Calculated properties

Calculations on ZrCoGe (Pnma) with r2SCAN meta-GGA yield a plasma frequency of 2.32 eV, a Fermi velocity vF (rms) of 2.18 ×10⁵ m/s, a ρλ of 21.7 ×10⁻¹⁶ Ω m², an ωp,min of 2.06 eV, a largest principal plasma frequency of 2.54 eV and a ρλ along the most favorable axis of 18.9 ×10⁻¹⁶ Ω m².
With rev-vdW-DF2, we obtain for PrFe4P12 (Im-3) a polycrystalline shear modulus G of 120 GPa, an orientation-averaged Young's modulus of 288 GPa, a Poisson coefficient ν in the isotropic approximation of 0.198, a single-crystal elastic constant C11 of 331 GPa, a single-crystal elastic constant C12 of 73.4 GPa and a single-crystal elastic constant C13 of 73.4 GPa.
With r2SCAN meta-GGA, we obtain for Ag2 Ca2 In1 (C2/c) a luminous transmittance of a 10 nm thick film of 36 %, a spectral width of the indefinite-permittivity range of 0.00 eV and an average interband ε₂ between 800 and 2500 nm of 41.
With PET-OMat-S (machine-learned potential), we obtain for Al6 Ta1 V1 (Cmmm) (-1% isotropic strain within the (010) plane) a volume of 15.2 Å³/atom.
With r2SCAN meta-GGA, we obtain for B3 Mg1 Pt6 (Cm) a ΔHf of -0.41 eV per atom.
With HSE06 hybrid DFT, we obtain for As3 Cd2 K1 Mg2 (11-20) (R-3m) (film thickness 8.8 Å) a ⟨dNN⟩ of 2.704 Å, a slab thickness between the outermost nuclei of 7.440 Å and a min. internuclear distance of 2.543 Å.
With r2SCAN+rVV10, we obtain for Bi2 Cu1 Pa1 S6 (R3) an electron effective mass in the ab plane of 16 m₀ and a c-axis electron effective mass of 7.6 m₀.
With r2SCAN meta-GGA, we obtain for Ir1 Pt3 Zn4 (P4/mmm) a 450 nm reflectance of 51 %, a 550 nm reflectance of 57 %, a 633 nm reflectance of 63 % and a 650 nm reflectance of 63 %.
Calculations on Hf1 Ir4 Mg3 (P4/mmm) with r2SCAN meta-GGA yield a real part of the dielectric function at 633 nm of 0.24 and an imaginary permittivity ε″ at 633 nm of 24.
Calculations on C2H4N4O3S (P21/c) with r2SCAN+rVV10 shifted to the HSE06 gap yield an index of refraction at 589 nm along a principal axis tilted 23° from a of 1.49, a RI at 589 nm (along b) of 1.92 and a n(589 nm) at 35° from c of 1.98.
Calculations on Ge1 Mn1 Pt5 (P4/mmm) with r2SCAN meta-GGA yield a Mn-site μ_spin magnitude (incl. SOC) of 4.09 Bohr magnetons and a net spin magnetic moment including spin–orbit interaction of 4.36 μB per formula unit.
Calculations on a Va_O center in monoclinic rubidium tantalate (4i, frac. coords. 0.12 0 0.45, growth conditions minimizing the defect's E_form) with r2SCAN with HSE06 band edges yield an E_form (EF at midgap) of -1.11 eV.
With r2SCAN meta-GGA, we obtain for Ag1 S1 Se2 Sr1 Y1 (Cmcm) a bulk modulus of 53 GPa.
With r2SCAN meta-GGA, we obtain for C1 O5 Sc5 (C2/m) a 450 nm reflectance of 19 %, a 550 nm reflectance of 12 %, a 633 nm reflectance of 8 % and a 650 nm reflectance of 8 %.
With PBEsol+DMFT, we obtain for the (100) surface of BaWFeP2 (I-4m2) (3.8 Å film) a maximum PM-phase persistent d-shell moment of 1.968 Bohr magnetons and a largest instantaneous d-electron local moment of 2.322 Bohr magnetons.
With PET-OMAD-S (machine-learned potential), we obtain for Cu1 In1 S1 Se1 (C2/m) a lowest zone-center optical phonon frequency (negative if imaginary) of 14.87 1/cm.
With r2SCAN meta-GGA, we obtain for Cu2 Zr3 (I4/mmm) a Vzz at the Cu nucleus of 0.51 ×10²¹ V/m², a quadrupole asymmetry parameter for copper of 0.00, an absolute value of eQV_zz/h at the copper nucleus of 2.72 MHz and a highest Cu NQR frequency of 1.36 MHz.
With HSE06 with spin–orbit coupling, we obtain for hole carriers in barium disulfide (C2/c) a Seebeck coefficient (1e+18 cm⁻³ doping, 900 K) of 802 μV K⁻¹, a Seebeck coefficient (1e+19 cm⁻³ doping, 900 K) of 604 μV K⁻¹, a Seebeck coefficient (1e+20 cm⁻³ doping, 900 K) of 406 μV K⁻¹ and a Seebeck coefficient (1e+21 cm⁻³ doping, 900 K) of 212 μV K⁻¹.
Calculations on Pd2Au3Al2 (C2/m) with r2SCAN meta-GGA yield a single-crystal elastic constant C44 of 58.8 GPa, a single-crystal elastic constant C55 of 39.1 GPa, a single-crystal elastic constant C66 of 54.9 GPa, a single-crystal elastic constant C15 of -20.1 GPa, a single-crystal elastic constant C25 of 1.2 GPa and a single-crystal elastic constant C35 of 13.6 GPa.
With r2SCAN meta-GGA, we obtain for Al4 Ge1 Pt3 Sr2 (P-4m2) a Sr 4d projected DOS at the Fermi level (states/eV per Sr atom) of 0.54, a Pt 5d projected DOS at the Fermi level (states/eV per Pt atom) of 0.25, an Al 3p projected DOS at the Fermi level (states/eV per Al atom) of 0.53, a Ge 4s projected DOS at the Fermi level (states/eV per Ge atom) of 0.054 and a Ge 4p projected DOS at the Fermi level (states/eV per Ge atom) of 0.22.
With MACE-MPA-0 (machine-learned potential), we obtain for Ba1 O3 Sr2 (C2/m) a volume of 18.9 Å³/atom.
With r2SCAN meta-GGA, we obtain for N2 Sc1 Ti2 (Immm) a nearest-neighbour bond length d(Ti–N) of 2.07 Å and a nearest-neighbour bond length d(Sc–N) of 2.24 Å.
With r2SCAN meta-GGA, we obtain for Au1 Ir1 Ti1 Zn1 (P4mm) a Bader volume averaged over Ti sites of 9.4 Å^3, a Bader volume averaged over Ir sites of 19.8 Å^3, a Bader volume averaged over Au sites of 21.0 Å^3 and a Bader volume averaged over Zn sites of 11.1 Å^3.
With RPA+ on r2SCAN's orbitals, we obtain for Ga migration by the interstitial mechanism in AlAs (zinc-blende, charge +1) an E_mig for diffusion in three dimensions of 1.27 eV.